Simulation summary

Task: estimate the r²SCAN result for Ca2AgZn4Si3 in P-4m2.
Answer: rigidity modulus 41.9 GPa, elastic modulus (E) 106 GPa, Poisson's ratio σ 0.27, crystallographic density D_x 4.87 g/cm^3, inverse volume compressibility 76.1 GPa and universal elastic anisotropy (A_U) 0.12

Q: What does MACE-MPA-0 (machine-learned potential) give for antiperovskite Cu4N in Pm-3m?
A: The polycrystalline shear modulus in the Voigt-Reuss-Hill approximation is 46.10 GPa, the aggregate Young's modulus Y (VRH) is 124.9 GPa, the elastic modulus C11 is 246.2 GPa, the elastic modulus C12 is 91.48 GPa, the elastic modulus C44 is 32.16 GPa and the VRH Poisson's ratio is 0.354.

Q: What does r²SCAN give for Rb2Zn3O4 in C2/c?
A: The bulk modulus B_0 is 64 GPa.

Task: estimate the r²SCAN result for Cu3AsS4 in I-42m (remark: without LO-TO splitting).
Answer: highest phonon wavenumber at q = 0 (without LO–TO splitting) 331 cm^-1